Task: estimate the r²SCAN+rVV10 result for monoclinic InSbBr₄ (C2/c).
Answer: dNN(Sb–Br) 2.55 Å and dNN(In–Br) 3.26 Å

Task: estimate the AMSET without the carriers' screening of phonons (r²SCAN's bands fitted to HSE06's, with spin-orbit coupling) result for orthorhombic Bi₂Ga₂NaKSb₆ (Pmn2₁) (temperature: 600, bands: hse06, carriers: electrons, doping: 19).
Answer: polar optical phonon (POP) fraction of intrinsic electron scattering at 600 K 83 %, polar optical phonon scattering rate of electrons in the pure crystal at 600 K 51.4 per ps, electrical conductivity σ calculated with AMSET for 10¹⁹ cm⁻³ electron doping at 600 K 90 S/cm and n-type Seebeck coefficient S (10¹⁹ cm⁻³, 600 K, AMSET) -369 uV/K

Q: What does HSE06 + SOC give for tetragonal ZnAg₂GeTe₄ (I-4)?
A: The Seebeck coefficient S (undoped, DOS scattering, 600 K) is -324 uV/K and the Seebeck coefficient S (undoped, DOS scattering, 900 K) is -151 uV/K.

Task: estimate the r²SCAN with HSE06 band edges result for the Ag_In defect in cubic In₅AgS₈ (F-43m) (site 4c at 0.25 0.25 0.25, in the growth that favours it most) (remark: further charges may be stable).
Answer: formation energy (EF = Eg/2) 1.06 eV

Task: estimate the DFT-r2SCAN result for tetragonal Al₂ZnRh₄Ni (P4/mmm).
Answer: PDOS(EF) of nickel 3d orbitals per eV per atom of Ni 0.90, PDOS(EF) of rhodium 4d orbitals per eV per atom of Rh 0.37, PDOS(EF) of zinc 3d orbitals per eV per atom of Zn 0.010 and PDOS(EF) of aluminum 3p orbitals per eV per atom of Al 0.10

Task: estimate the DFT-r2SCAN result for a neutral Ge vacancy in Ba3Ge4 (Cmmm) (site 8p at 0.14 0.3 0, Ge-rich).
Answer: ΔEf 1.2 eV

Task: estimate the DFT-r2SCAN result for the 121Sb Mössbauer spectrum of Y3SbS6 (Cmc21).
Answer: isomeric shift of Sb referred to InSb -7.12 mm/s, nuclear quadrupole coupling constant of antimony 3.72 mm/s, electric field gradient Vzz at Sb -8.48 ×10²¹ V/m² and EFG asymmetry (Sb) 0.22

Q: What does DFT-r2SCAN give for monoclinic NaNS₂O₄F₂ (P2₁/c)?
A: The electron density-of-states effective mass is 0.64 m_0, the electron effective density of states (Nc) at room temperature is 1.3e+19 cm⁻³, the gap to the next-higher conduction band is 0.68 eV, the effective mass of holes is 8.5 m_0, the effective hole mass for density of states calculations is 9.9 m_0 and the effective valence band density of states (300 K) is 7.8e+20 cm⁻³.

Q: What does r²SCAN+rVV10 give for tetragonal Zn₂TeSe (I-42d)?
A: The hull distance is 14 meV atom⁻¹, the cohesive energy is 2.81 eV/atom, the calculated density is 5.57 g/cm3 and the E_form (SOC) is -0.662 eV/atom.

Task: estimate the r²SCAN+rVV10 result for rhombohedral Np₃LaNa₄Se₈ (R-3m).
Answer: valence-band hole effective mass within the ab plane 0.96 m_0 and c-axis hole effective mass 26 m_0

Task: estimate the HISS result for the tetragonal NiCoFe₃ (110) surface (P4mm) (3.5 Å film).
Answer: magnetization M 2.5 μB per atom

Q: What does r²SCAN+rVV10 give for the (001) surface of CaSn2F6 (P-1) (ending in F over Sn)?
A: The isotropic surface stress f (tensile positive) is 0.1 N/m.

Q: What does DFT-r2SCAN give for orthorhombic AcSbO₂Se (Cmcm)?
A: The hull distance is 0.0 meV atom⁻¹, the cohesive energy is 5.12 eV/atom, the calculated density is 7.71 g/cm3 and the E_form (SOC) is -2.254 eV/atom.

Q: What does DFT-r2SCAN give for wurtzite cadmium sulfide?
A: The powder SHG coefficient is 7.19 pm/V, the d_max for E(2ω) ∥ E(ω) is 12.9 pm/V and the Miller's delta is 0.085 pm/V.

Task: estimate the HISS result for rhombohedral InKSbH (R3m) (remark: doubtful).
Answer: directionally averaged hole effective mass (harmonic mean) 0.220 m_0

Q: What does r²SCAN+rVV10 give for OsSe6 (P-1)?
A: The volume per atom is 22 Å^3/atom.

Q: What does DFT-PBEsol give for tetragonal ZrBaN₂ (I-42d)?
A: The directionally averaged hole effective mass (harmonic mean) is 0.896 m_0, the GH is 27.83 GPa, the Young's modulus (Voigt–Reuss–Hill average) is 75.32 GPa, the second-order elastic constant C11 is 182.3 GPa and the second-order elastic constant C12 is 66.92 GPa.

Task: estimate the DFT-r2SCAN result for orthorhombic Ni₂BaGe₂ (Cmcm).
Answer: average partial charge on barium by Bader partitioning 1.29 e, average partial charge on nickel by Bader partitioning -0.30 e and average partial charge on germanium by Bader partitioning -0.35 e

Task: estimate the DFT-PBEsol result for the tetragonal NiPdPt₃Fe₅ (110) surface (P4mm) (7.5 Å film).
Answer: electron work function 5.0 eV

Task: estimate the DFT-r2SCAN result for NaPtIn5 (P4/mmm).
Answer: ħω_p (intraband, unscreened) 6.15 eV, lowest plasmon frequency 11.88 eV, −ε1/ε2 at 633 nm 0.88, αs (opaque sample) 25 %, luminous transmittance of a 10 nm thick film 19 % and bandwidth of hyperbolic dispersion 0.00 eV

Q: What does r²SCAN+rVV10 give for rhombohedral NbBiFe₂O₆ (R3)?
A: The highest spin magnetic moment among all atomic sites is 3.675 Bohr magnetons.

Task: estimate the r²SCAN+U+rVV10 result for CsRbMn2Br6 (C2/c).
Answer: hull distance 101 meV atom⁻¹ and calculated density 3.52 g/cm3

Q: What does PBEsol + SOC give for hexagonal tantalum disilicide?
A: The resistivity temperature coefficient α at room temperature is 0.40 % per K, the electrical resistivity at 77 K is 3.7 μΩ cm, the resistivity of a 8 nm nanowire along the most favorable of the three axes at room temperature is 36 μΩ cm, the current-weighted carrier mean free path ℓ (300 K) is 7.7 nm, the τ_Drude (300 K) is 12 fs and the κe (Wiedemann–Franz, 300 K) is 22 W/(m·K).

Task: estimate the r²SCAN+U+rVV10 result for triclinic Sn₂MnBaF₈ (P-1).
Answer: critical temperature for antiferromagnetic order 1.5 K, mean-field estimate of the ordering temperature 2.8 K, Weiss constant θ -2.8 K, bandwidth of the spin-wave dispersion 0.29 meV, largest spin-wave velocity 0.16 km/s and minimum spin-wave velocity 0.04 km/s